First-principles data

r²SCAN+U and HSE06 predicts that CaV2O4 in C2221 (remark: signs depend on the cell's orientation) has a piezoelectric coefficient d$_{14}$ of 0.1 pC/N, a piezoelectric coefficient d$_{25}$ of -0.1 pC/N and a piezoelectric coefficient d$_{36}$ of 0.9 pC/N.